Calculated properties

PBE+U run on Na2MnGeO5 (space group No. 129) finished: unit cell volume (Z = 2) = 230.6 Å³, volume per atom = 12.81 Å³
MACE-MPA-0 (machine-learned potential) run on GaIn2AsSb2 (space group No. 156) finished: unit cell volume = 191.5 Å³, number of formula units Z = 1
PET-OMat-S+D3(BJ) (machine-learned potential) run on C13H10N4S5 (space group No. 5) finished: unit cell volume = 768.6 Å³, number of atoms in the cell = 64
DFT-PBEsol run on Pb3S2Se (space group Immm) finished: unit cell volume (12 atoms) = 319.1 Å³
PET-OMAD-S (machine-learned potential) run on GaAl6P2As5 (space group No. 44) finished: unit cell volume (28 atoms) = 619.6 Å³
DFT-PBEsol run on Pd2Ge3 (space group No. 194) finished: unit cell volume = 173.3 Å³, number of atoms in the cell = 10
r²SCAN+D3(BJ) run on tetrafluorogermane (space group No. 15) (remark: doubtful: two programs disagree under rVV10) finished: unit cell volume = 278.8 Å³, number of formula units Z = 4
DFT-r2SCAN run on La2NSe (space group No. 160) finished: unit cell volume (hexagonal axes) = 280.1 Å³, number of atoms in the cell = 12
DFT-r2SCAN run on ReCuPt4Ga2 (space group No. 166) (remark: doubtful) finished: unit cell volume (hexagonal axes) = 354.5 Å³, number of atoms in the cell = 24
DFT-r2SCAN run on ZnAlVO5 (space group No. 58) finished: unit cell volume (32 atoms) = 393.3 Å³
DFT-PBEsol run on HfSiSe4 (space group I41/a) finished: unit cell volume (Z = 4) = 513.4 Å³
DFT-PBE run on Pb3Si2GeC6 (space group No. 157) finished: unit cell volume = 176.3 Å³, number of atoms in the cell = 12